At the HSE06 + spin-orbit coupling level, 3R-MoSeS [R3m] shows an undoped electrical conductivity over relaxation time at 900 K of 0.0030 ×10¹⁸ per Ω m s.
According to r2SCAN + spin-orbit coupling, BiInPd₂Hf₂ [I-42d] (remark: The undoped crystal's own electrons and holes change the coefficient by 10 μV/K or more up to 10¹⁹ per cm³ at 600 K and up to 10²⁰ at 900 K, and the second set's often at heavier doping and lower temperature too. Those values, of which some even have their sign reversed, hang on the gap, and on giving electrons and holes the same relaxation time. HSE06 gives these bands a gap of 0.46 eV) has an undoped electrical conductivity over relaxation time along the a axis at 300 K of 0.0026 ×10¹⁸ per Ω m s, an undoped electrical conductivity over relaxation time along the a axis at 600 K of 0.30 ×10¹⁸ per Ω m s, an undoped electrical conductivity over relaxation time along the a axis at 900 K of 1.8 ×10¹⁸ per Ω m s, an intrinsic c-axis conductivity normalised by the relaxation time τ at 300 K of 0.0021 ×10¹⁸ per Ω m s, an intrinsic c-axis conductivity normalised by the relaxation time τ at 600 K of 0.28 ×10¹⁸ per Ω m s and an intrinsic c-axis conductivity normalised by the relaxation time τ at 900 K of 1.7 ×10¹⁸ per Ω m s.